## BaIr$_{2}$O$_{6}$ (P$\bar{3}$1m)
MS-B86bl results
conventional cell volume (9 atoms): 140.0 Å³
volume per atom: 15.55 Å³

## Ti$_{4}$VBi$_{2}$ (I4/mcm)
DFT-PBEsol results
conventional cell volume (28 atoms): 550.8 Å³

## Ca$_{6}$AgGa$_{5}$ (Cmmm)
DFT-r2SCAN results
conventional cell volume (24 atoms): 586.0 Å³

## Ca2CdPBi (Cmc21)
DFT-HSE06 results
conventional cell volume: 544.2 Å³
number of formula units Z: 4
volume per atom: 27.21 Å³